First-principles data

Crystal, Functional, Valence offset (film less substrate) [eV], Conduction offset (film less substrate) [eV]
chalcopyrite CuBS2(103) on top of tetragonal SnO2(101), r²SCAN+rVV10 with HSE06 band edges, 1.92, 1.81
half-Heusler LiZnN(110) on top of monoclinic InNbO4(010), r²SCAN+rVV10 with HSE06 band edges, 2.71, -0.26
"rhombohedral GaF3(0001) on top of rhombohedral RhF3(0001), lattice match 4", r²SCAN+rVV10 with HSE06 band edges, -3.11, 1.45
P63mc CdS(10-10) on I-42d AgAlSe2(101), r²SCAN+rVV10 with HSE06 band edges, -0.31, -0.43